Calculated properties

Formula, Symmetry, Functional, Remark, p-type pinning energy E_pin(p) − E_VBM [eV], E_C − E_F at the n-type dopability limit [eV]
anhydrite (calcium sulphate), Cmcm, r2SCAN with HSE06 band edges, only lower bounds, 0.63, 2.45